formula  space group  theory  result
Cu3SrO4  P4/mmm, #123  SevenNet-l3i5 (machine-learned potential)  volume of the unit cell (8 atoms) 110.3 Å³
InRh2Ca  P4/mmm, #123  r2SCAN  volume of the unit cell 70.04 Å³; number of formula units Z 1
In3ZrHf2  Cmmm, #65  PET-OMat-S (machine-learned potential)  volume of the unit cell (12 atoms) 262.0 Å³
Na3Sr2CaSb2Bi  Amm2, #38  PBEsol  volume of the unit cell 548.7 Å³; number of atoms in the cell 18
InAl3P2Sb2  Pmm2  PBE  volume of the unit cell 212.2 Å³; number of atoms in the cell 8
Ge2COS  Cc  MACE-MPA-0 (machine-learned potential)  volume of the unit cell 355.3 Å³; number of formula units Z 4
HgCdSTe  R3m  Stillinger-Weber (force field)  volume of the unit cell (hexagonal axes) 347.9 Å³; number of atoms in the cell 12; volume per atom 28.99 Å³
Ca2Nb2O7  C2/m  PBEsol  volume of the unit cell 347.8 Å³; number of atoms in the cell 22
Al2VTi  P4/mmm, #123  PBE  volume of the unit cell 60.90 Å³; number of formula units Z 1
Sr2Ca2Zn  I4/mmm  r2SCAN  volume of the unit cell 398.5 Å³; number of atoms in the cell 10
K2BrCl  P-6m2, #187  PET-OMAD-S+D3(BJ) (machine-learned potential)  volume of the unit cell 154.2 Å³; number of formula units Z 1